{"compound": "C12H8Cu2N4S3", "space_group": "P2/c, No. 13", "method": "r²SCAN+rVV10", "electrons per atom (filled shells, Cu 3d)": 9.7, "band centre from the valence band top (filled shells, Cu 3d) [eV]": -1.48, "electrons per atom (filled shells, C 2p)": 2.5, "band centre from the valence band top (filled shells, C 2p) [eV]": -6.22, "electrons per atom (filled shells, N 2p)": 3.5, "band centre from the valence band top (filled shells, N 2p) [eV]": -5.55}
{"compound": "Ag3AsSe3", "space_group": "R3c, No. 161", "system": "(11-20)-oriented surface, terminated by Se over half a plane of As and Ag, from the bulk band edges", "method": "DFT (r2SCAN)", "surface electron affinity [eV]": 3.87}
{"compound": "Ni3Zn2Si", "space_group": "Cmmm, No. 65", "method": "DFT (r2SCAN)", "elastic constant (C11) [GPa]": 291, "elastic constant (C12) [GPa]": 78.3, "elastic constant (C13) [GPa]": 172, "elastic constant (C22) [GPa]": 280, "elastic constant (C23) [GPa]": 169, "elastic constant (C33) [GPa]": 177}
{"compound": "Na2Ba2BiSb", "space_group": "P-6m2, No. 187", "method": "r²SCAN+rVV10 shifted to the HSE06 gap", "theoretical onset above band gap [eV]": 0.54, "onset of direct absorption at 10 per μm [eV]": 1.79, "direct absorption at 589 nm [per μm]": 22, "efficiency of an ideal solar cell 0.5 μm thick by direct absorption [%]": 14.0}
{"compound": "RbK2SnSb3", "space_group": "Cm", "method": "r²SCAN+rVV10", "volume [Å³/atom]": 38.3}
{"compound": "Pd8PtTe2", "space_group": "C2/m, No. 12", "method": "DFT (r2SCAN)", "mean interband ε2 from 800 to 2500 nm": 58}
{"compound": "Zr3GeO8", "space_group": "P-43m, No. 215", "method": "DFT (r2SCAN)", "lattice thermal conductivity along a at 300 K by the Boltzmann equation in r2SCAN [W/(m K)]": 7.65, "lattice thermal conductivity along b at 300 K by the Boltzmann equation in r2SCAN [W/(m K)]": 7.65, "lattice thermal conductivity along c at 300 K by the Boltzmann equation in r2SCAN [W/(m K)]": 7.65, "free path beyond which half of the heat is carried at 300 K by the Boltzmann equation in r2SCAN [nm]": 25.1, "mean lattice thermal conductivity with one isotope of each element at 300 K by the Boltzmann equation in r2SCAN [W/(m K)]": 7.74, "share of the heat-carrying phonons' scattering that is by four-phonon collisions at 300 K by the Boltzmann equation in r2SCAN [%]": 3.7}
{"compound": "palmierite-type barium orthovanadate", "system": "(0001)-plane biaxial strain: -0.5%", "method": "DFT (PBEsol)", "lowest optical phonon at the zone centre (negative if imaginary) [cm⁻¹]": 32.31, "mean electronic relative permittivity": 4.046, "long-wavelength refractive index (mean over directions)": 2.011, "birefringence (extraordinary less ordinary index)": 0.012}